r2SCAN+rVV10 predicts that tetragonal MnSrO2 (space group P4/mmm) has a total magnetic moment per atom of 0.00 Bohr magnetons per atom.
DFT (r2SCAN) gives trigonal Ti2ZrN3 (space group P-3m1) an average DOS within approximately ±0.2 eV of the Fermi level of 0.358 states/eV per atom.